Formula; Symmetry; Method; Remark; Magnetic moment [μB per formula unit]
Sr2MnNbO6; Fm-3m; HLE17; another spin order may be lower; 4.00
RbKLiAlF₆; F-43m, #216; r²SCAN; -; 0.00
LiB2C2; Pnnm; r²SCAN; -; 0.00
GaPH₂Cl₂; Imm2, #44; r2SCAN+D4; -; 0.00
potassium tetrafluoroborate; P2₁/m, #11; r²SCAN; -; 0.00
Fe6GeB2; C2/m; r²SCAN; -; 14.3
magnesium hydrogen sulfate; C2/c, #15; HSE06+D3; -; 0.00
V₃N₂; Pmn2₁, #31; GGA-PBEsol; -; 0.00